| Crystal | Symmetry | Functional | Result |
|---|---|---|---|
| Sr<sub>3</sub>In<sub>2</sub>Ga<sub>3</sub> | Cmcm, no. 63 | r²SCAN | minimum Ga–Ga interatomic distance 2.69 Å; first-neighbor distance r(In–Ga) 2.84 Å; first-neighbor distance r(Sr–Ga) 3.30 Å |
| Co<sub>4</sub>Ge<sub>5</sub> | P2<sub>1</sub>/m, no. 11 | r²SCAN | first-neighbor distance r(Co–Ge) 2.27 Å |
| ZrPd<sub>3</sub>In<sub>2</sub> | P-3m1, no. 164 | r²SCAN | first-neighbor distance r(Pd–In) 2.78 Å; first-neighbor distance r(Zr–Pd) 2.83 Å |
| CuAmOS | P4/nmm | r²SCAN | first-neighbor distance r(Am–O) 2.31 Å; first-neighbor distance r(Cu–S) 2.39 Å |
| NaUBrCl<sub>4</sub> | C2/m, no. 12 | r2SCAN+U | first-neighbor distance r(U–Cl) 2.57 Å; first-neighbor distance r(Na–Cl) 2.73 Å; first-neighbor distance r(U–Br) 2.88 Å |
| CaPd<sub>2</sub>Au<sub>3</sub> | P6/mmm, no. 191 | r²SCAN | minimum Au–Au interatomic distance 2.73 Å; first-neighbor distance r(Pd–Au) 2.77 Å; first-neighbor distance r(Ca–Pd) 3.15 Å |
| KAg<sub>2</sub>NbBr<sub>8</sub> | P-1, no. 2 | r2SCAN+rVV10 | first-neighbor distance r(Nb–Br) 2.51 Å; first-neighbor distance r(Ag–Br) 2.62 Å; first-neighbor distance r(K–Br) 3.19 Å |
| Rb<sub>2</sub>Ga<sub>2</sub>As<sub>2</sub>O<sub>7</sub> | P-3m1, no. 164 | r²SCAN | first-neighbor distance r(Ga–O) 1.76 Å; first-neighbor distance r(As–O) 1.79 Å; first-neighbor distance r(Rb–O) 2.98 Å |
| Sb<sub>2</sub>XeF<sub>14</sub> | P-1, no. 2 | r2SCAN+rVV10 | first-neighbor distance r(Sb–F) 1.86 Å; first-neighbor distance r(Xe–F) 1.86 Å |
| V<sub>12</sub>Si<sub>3</sub>As | Pmmm, no. 47 | r²SCAN | minimum V–V interatomic distance 2.28 Å; first-neighbor distance r(V–Si) 2.60 Å; first-neighbor distance r(V–As) 2.63 Å |
| CsKPbF<sub>6</sub> | P312, no. 149 | r²SCAN | first-neighbor distance r(Pb–F) 2.08 Å; first-neighbor distance r(K–F) 2.64 Å; first-neighbor distance r(Cs–F) 3.02 Å |
| Rb<sub>2</sub>ScInO<sub>4</sub> | P-3m1, no. 164 | r²SCAN | first-neighbor distance r(Sc–O) 2.18 Å; first-neighbor distance r(In–O) 2.22 Å; first-neighbor distance r(Rb–O) 2.82 Å |
| Na<sub>6</sub>NpO<sub>6</sub> | R-3, no. 148 | r2SCAN+U | first-neighbor distance r(Np–O) 2.09 Å; first-neighbor distance r(Na–O) 2.29 Å |
| Pt8InAl2 | C2/m | r²SCAN | first-neighbor distance r(Pt–Al) 2.56 Å; first-neighbor distance r(Pt–In) 2.67 Å |
| ScSAt | Pmmn, no. 59 | r2SCAN+rVV10 | first-neighbor distance r(Sc–S) 2.55 Å; first-neighbor distance r(Sc–At) 2.97 Å |
| Ca<sub>3</sub>Ir<sub>3</sub>Ge<sub>8</sub> | C2/m, no. 12 | r²SCAN | first-neighbor distance r(Ir–Ge) 2.44 Å; first-neighbor distance r(Ca–Ge) 3.02 Å |
| La2Rh4Sn3Ge | P-4m2 | r²SCAN | first-neighbor distance r(Rh–Ge) 2.58 Å; first-neighbor distance r(Rh–Sn) 2.58 Å; first-neighbor distance r(La–Sn) 3.39 Å |
| MgPd<sub>6</sub>Pt | Fm-3m, no. 225 | r²SCAN | first-neighbor distance r(Mg–Pd) 2.77 Å; first-neighbor distance r(Pd–Pt) 2.77 Å |
| Er<sub>3</sub>Cu<sub>3</sub>Sb<sub>4</sub> | I-43d, no. 220 | r²SCAN | first-neighbor distance r(Cu–Sb) 2.63 Å; first-neighbor distance r(Er–Cu) 2.91 Å |
| TaRhIrPd | Pmmm, no. 47 | r²SCAN | first-neighbor distance r(Rh–Pd) 2.73 Å; first-neighbor distance r(Ta–Ir) 2.73 Å |
| Y3Cu2Si3 | Cmcm | r²SCAN | first-neighbor distance r(Cu–Si) 2.34 Å; first-neighbor distance r(Y–Si) 2.85 Å |
| RbInSnCl<sub>6</sub> | P312, no. 149 | r2SCAN+rVV10 | first-neighbor distance r(In–Cl) 2.53 Å; first-neighbor distance r(Sn–Cl) 2.84 Å; first-neighbor distance r(Rb–Cl) 3.24 Å |
| C<sub>4</sub>H<sub>11</sub>ClSi | Pna2<sub>1</sub>, no. 33 | r2SCAN+rVV10 | first-neighbor distance r(C–H) 1.09 Å; first-neighbor distance r(C–Cl) 1.81 Å; first-neighbor distance r(Si–C) 1.86 Å |
| Ba<sub>2</sub>CuAu<sub>4</sub>Ga<sub>3</sub> | P-4m2, no. 115 | r²SCAN | first-neighbor distance r(Au–Ga) 2.64 Å; first-neighbor distance r(Cu–Au) 2.65 Å; first-neighbor distance r(Ba–Cu) 3.45 Å |
| C<sub>16</sub>H<sub>14</sub>N<sub>4</sub>O<sub>3</sub>S | P-1, no. 2 | r2SCAN+rVV10 | first-neighbor distance r(H–N) 1.01 Å; first-neighbor distance r(C–H) 1.08 Å; first-neighbor distance r(O–N) 1.23 Å; first-neighbor distance r(C–N) 1.31 Å; first-neighbor distance r(C–O) 1.35 Å; minimum C–C interatomic distance 1.38 Å |
| LiPb2OsO6 | P21/c | r²SCAN | first-neighbor distance r(Os–O) 1.89 Å; first-neighbor distance r(Li–O) 2.15 Å; first-neighbor distance r(Pb–O) 2.46 Å |
| Ti<sub>5</sub>NbSn<sub>2</sub> | I4/mmm, no. 139 | r²SCAN | first-neighbor distance r(Ti–Nb) 2.88 Å; first-neighbor distance r(Ti–Sn) 2.88 Å; minimum Ti–Ti interatomic distance 2.88 Å |
| C<sub>13</sub>H<sub>15</sub>Cl<sub>2</sub>NO<sub>3</sub>Ru | P-1, no. 2 | r2SCAN+rVV10 | first-neighbor distance r(H–O) 0.97 Å; first-neighbor distance r(N–H) 1.02 Å; first-neighbor distance r(H–C) 1.08 Å; first-neighbor distance r(C–O) 1.22 Å; minimum C–C interatomic distance 1.38 Å; first-neighbor distance r(H–Cl) 2.14 Å |
| Y<sub>4</sub>Cu<sub>2</sub>Ga<sub>5</sub> | P2/m, no. 10 | r²SCAN | minimum Cu–Cu interatomic distance 2.49 Å; first-neighbor distance r(Cu–Ga) 2.63 Å; minimum Ga–Ga interatomic distance 2.72 Å; first-neighbor distance r(Y–Cu) 2.91 Å |
| huntite-type LaFe<sub>3</sub>(BO<sub>3</sub>)<sub>4</sub> | - | r2SCAN+U | first-neighbor distance r(B–O) 1.37 Å; first-neighbor distance r(Fe–O) 1.96 Å; first-neighbor distance r(La–O) 2.44 Å |
| MnTa2Se4 | C2/m | r²SCAN | first-neighbor distance r(Ta–Se) 2.59 Å; first-neighbor distance r(Mn–Se) 2.61 Å |
| La<sub>3</sub>Cu<sub>2</sub>In | P4/mmm, no. 123 | r²SCAN | first-neighbor distance r(La–Cu) 3.14 Å; first-neighbor distance r(La–In) 3.43 Å |